Computed values

Within r2SCAN+rVV10, Ca3LaSe4 [I4/mmm] is found to have a mean Bader basin volume V_Bader of Ca of 14.1 Å3, a mean Bader basin volume V_Bader of La of 22.5 Å3 and a mean Bader basin volume V_Bader of Se of 36.6 Å3.
Within DFT-r2SCAN, CuSbS2 (copper antimony disulfide) [Cc, no. 9] is found to have a mean Bader basin volume V_Bader of Cu of 14.6 Å3, a mean Bader basin volume V_Bader of Sb of 23.2 Å3 and a mean Bader basin volume V_Bader of S of 24.2 Å3.